{"compound": "trigonal HfAl4C4", "space_group": "P-3m1, trigonal", "method": "DFT-r2SCAN", "CIELAB lightness L*": 62, "colour parameter a*": 4, "b* (CIELAB color)": 17, "chroma (C*_ab)": 17}
{"compound": "monoclinic ScHf2As3", "space_group": "C2/m, monoclinic", "method": "DFT-r2SCAN", "CIELAB lightness L*": 67, "colour parameter a*": 1, "b* (CIELAB color)": -5, "chroma (C*_ab)": 5}
{"compound": "La3Pt4Zn7", "space_group": "C2/m", "method": "DFT-r2SCAN", "CIELAB lightness L*": 82, "colour parameter a*": 0.00, "b* (CIELAB color)": 11, "chroma (C*_ab)": 11}
{"compound": "monoclinic BaZn11Al", "space_group": "C2/m, monoclinic", "method": "DFT-r2SCAN", "CIELAB lightness L*": 90, "colour parameter a*": -1, "b* (CIELAB color)": -1, "chroma (C*_ab)": 1}
{"compound": "tetragonal Mg3TiIr4", "space_group": "P4/mmm, tetragonal", "method": "DFT-r2SCAN", "CIELAB lightness L*": 80, "colour parameter a*": -4, "b* (CIELAB color)": 3, "chroma (C*_ab)": 5}
{"compound": "tetragonal MnAuAl", "space_group": "P4/mmm, tetragonal", "method": "DFT-r2SCAN", "CIELAB lightness L*": 81, "colour parameter a*": -3, "b* (CIELAB color)": 5, "chroma (C*_ab)": 6}
{"compound": "cubic TaWO6", "space_group": "Fm-3m, cubic", "method": "DFT-r2SCAN", "CIELAB lightness L*": 48, "colour parameter a*": 1, "b* (CIELAB color)": -15, "chroma (C*_ab)": 15}
{"compound": "CaCoRuSi2", "space_group": "I-4m2", "method": "DFT-r2SCAN", "CIELAB lightness L*": 73, "colour parameter a*": 0.00, "b* (CIELAB color)": 8, "chroma (C*_ab)": 8}
{"compound": "hexagonal Mg6AgIn", "space_group": "P-6m2, hexagonal", "method": "DFT-r2SCAN", "CIELAB lightness L*": 93, "colour parameter a*": 0.00, "b* (CIELAB color)": 0.00, "chroma (C*_ab)": 0.00}
{"compound": "tetragonal Y2Rh3PdGe4", "space_group": "P-4m2, tetragonal", "method": "DFT-r2SCAN", "CIELAB lightness L*": 75, "colour parameter a*": 6, "b* (CIELAB color)": 8, "chroma (C*_ab)": 10}
{"compound": "orthorhombic InGa2Sn", "space_group": "Cmcm, orthorhombic", "method": "DFT-r2SCAN", "CIELAB lightness L*": 94, "colour parameter a*": 0.00, "b* (CIELAB color)": 0.00, "chroma (C*_ab)": 1}
{"compound": "tetragonal Ca5Pt2Ag", "space_group": "I4/mcm, tetragonal", "method": "DFT-r2SCAN", "CIELAB lightness L*": 81, "colour parameter a*": -1, "b* (CIELAB color)": 14, "chroma (C*_ab)": 14}
{"compound": "tetragonal Ca8AsP5", "space_group": "I-4, tetragonal", "method": "DFT-r2SCAN", "CIELAB lightness L*": 51, "colour parameter a*": -1, "b* (CIELAB color)": -19, "chroma (C*_ab)": 19}
{"compound": "Zr4CuAs", "space_group": "P4/mcc", "method": "DFT-r2SCAN", "CIELAB lightness L*": 81, "colour parameter a*": -2, "b* (CIELAB color)": 8, "chroma (C*_ab)": 9}
{"compound": "monoclinic ZrTi5N6", "space_group": "C2/m, monoclinic", "method": "DFT-r2SCAN", "CIELAB lightness L*": 88, "colour parameter a*": -7, "b* (CIELAB color)": 53, "chroma (C*_ab)": 54}
{"compound": "monoclinic Sr2ZnIn2", "space_group": "C2/m, monoclinic", "method": "DFT-r2SCAN", "CIELAB lightness L*": 78, "colour parameter a*": 3, "b* (CIELAB color)": 3, "chroma (C*_ab)": 4}
{"compound": "BaIrGa", "space_group": "P63/mmc", "method": "DFT-r2SCAN", "CIELAB lightness L*": 80, "colour parameter a*": -1, "b* (CIELAB color)": 3, "chroma (C*_ab)": 3}
{"compound": "Sc5Co4Rh", "space_group": "P4/mmm", "method": "DFT-r2SCAN", "CIELAB lightness L*": 74, "colour parameter a*": -1, "b* (CIELAB color)": -1, "chroma (C*_ab)": 1}
{"compound": "tetragonal Ba2MgPt3Ga4", "space_group": "P-4m2, tetragonal", "method": "DFT-r2SCAN", "CIELAB lightness L*": 81, "colour parameter a*": -5, "b* (CIELAB color)": 6, "chroma (C*_ab)": 8}
{"compound": "orthorhombic Ti2RhPd2", "space_group": "Cmcm, orthorhombic", "method": "DFT-r2SCAN", "CIELAB lightness L*": 75, "colour parameter a*": -1, "b* (CIELAB color)": -4, "chroma (C*_ab)": 4}
{"compound": "orthorhombic Ca2Bi3", "space_group": "Immm, orthorhombic", "method": "r2SCAN+rVV10", "CIELAB lightness L*": 79, "colour parameter a*": -1, "b* (CIELAB color)": 0.00, "chroma (C*_ab)": 1}
{"compound": "Sr2TaIr4Ge3", "space_group": "P-4m2", "method": "DFT-r2SCAN", "CIELAB lightness L*": 71, "colour parameter a*": 10, "b* (CIELAB color)": -1, "chroma (C*_ab)": 10}
{"compound": "tetragonal Ba2Pd4Ge3Sb", "space_group": "P-4m2, tetragonal", "method": "DFT-r2SCAN", "CIELAB lightness L*": 81, "colour parameter a*": -3, "b* (CIELAB color)": 23, "chroma (C*_ab)": 23}
{"compound": "tetragonal Sr2Au3Zn4Al", "space_group": "P-4m2, tetragonal", "method": "DFT-r2SCAN", "CIELAB lightness L*": 87, "colour parameter a*": -1, "b* (CIELAB color)": 4, "chroma (C*_ab)": 4}
{"compound": "orthorhombic ZrSnSb", "space_group": "Fddd, orthorhombic", "method": "DFT-r2SCAN", "CIELAB lightness L*": 78, "colour parameter a*": 0.00, "b* (CIELAB color)": 0.00, "chroma (C*_ab)": 0.00}
{"compound": "monoclinic Y3Pt4Zn2", "space_group": "C2/m, monoclinic", "method": "DFT-r2SCAN", "CIELAB lightness L*": 76, "colour parameter a*": 3, "b* (CIELAB color)": 2, "chroma (C*_ab)": 4}
{"compound": "tetragonal LaNi2SbAs", "space_group": "P4/nmm, tetragonal", "method": "DFT-r2SCAN", "CIELAB lightness L*": 74, "colour parameter a*": -2, "b* (CIELAB color)": 5, "chroma (C*_ab)": 5}
{"compound": "monoclinic ZrTa6C3S6", "space_group": "C2/m, monoclinic", "method": "DFT-r2SCAN", "CIELAB lightness L*": 67, "colour parameter a*": 1, "b* (CIELAB color)": 6, "chroma (C*_ab)": 7}
{"compound": "monoclinic Ca2Ag2Ga3", "space_group": "C2/m, monoclinic", "method": "DFT-r2SCAN", "CIELAB lightness L*": 83, "colour parameter a*": 0.00, "b* (CIELAB color)": 1, "chroma (C*_ab)": 1}
{"compound": "orthorhombic BaAg2Ga5", "space_group": "Immm, orthorhombic", "method": "DFT-r2SCAN", "CIELAB lightness L*": 86, "colour parameter a*": 0.00, "b* (CIELAB color)": 0.00, "chroma (C*_ab)": 0.00}
{"compound": "tetragonal Ta4Nb3Ru", "space_group": "P4/mmm, tetragonal", "method": "DFT-r2SCAN", "CIELAB lightness L*": 81, "colour parameter a*": 0.00, "b* (CIELAB color)": 7, "chroma (C*_ab)": 7}
{"compound": "Ta2Nb3W", "space_group": "Cmmm", "method": "DFT-r2SCAN", "CIELAB lightness L*": 77, "colour parameter a*": 0.00, "b* (CIELAB color)": 0.00, "chroma (C*_ab)": 1}